Computed values

| Compound | Symmetry | Functional | VB1–VB2 splitting [eV] |
|---|---|---|---|
| C14H14ClN | P-1 | r2SCAN+rVV10 | 0.02 |
| Ce1 Li2 O4 Rb2 | C2/m | r2SCAN | 0.09 |
| Rb3 Sc2 Sm1 Te6 | C2/m | r2SCAN+rVV10 | 0.00 |
| Br6 K2 Rb1 Tl1 | R3 | r2SCAN+rVV10 | 0.00 |
| F2 Ge1 | P2_12_12_1 | r2SCAN+rVV10 | 0.46 |
| H8 K2 Sr1 Zn2 | R-3m | r2SCAN | 0.19 |
| I5 In3 Tl2 | C2/m | r2SCAN+rVV10 | 0.66 |
| löllingite (FeAs2) | - | r2SCAN | 0.00 |